Computed values

[PBEsol+D3] AuGaCl₄ (C2/m): cell volume V = 257.9 Å³, number of atoms in the cell = 12, volume per atom = 21.49 Å³
[PET-OMAD-S+D3(BJ) (machine-learned potential)] cubic antiperovskite Ca₃NSb: unit cell volume (5 atoms) = 105.8 Å³